First-principles data

PBEsol run on silicon dioxide (SiO2) (P6_322) finished: cell volume V = 192.0 Å³, number of formula units Z = 4, volume per atom = 16.00 Å³
r2SCAN run on K3SeF7 (P4/mbm) finished: cell volume V = 359.3 Å³, number of atoms in the cell = 22, volume per atom = 16.33 Å³